Calculated properties

AgCuZnF₆ (P-31c, No. 163)
functional: r2SCAN and HSE06
wavenumber of the highest-lying longitudinal polar phonon: 486 cm-1

SnZn₄Se₅ (Imm2, No. 44), +1% biaxial strain parallel to (001), zero out-of-plane strain
functional: r²SCAN
strain energy per atom: 1.776 meV per atom
⟨σ∥⟩ (tension positive): 1.107 GPa

Co21Sn2B6 (Fm-3m), neutral Co vacancy, site 32f at 0.39 0.39 0.39, Co-rich
functional: r²SCAN
ΔEf: 0.99 eV

1T'-MoTe₂(001)/As₂Te₃(001)
functional: r2SCAN+rVV10 with HSE06 band edges
remark: this method failed a lab check: a barrier's change between two metals on one substrate
Schottky barrier to the conduction band: 0.54 eV
Schottky barrier to the valence band: 0.12 eV